First-principles data

PBE gives Lu8CoGa3 [P63mc] a volume of the unit cell (Z = 2) of 562.3 Å³.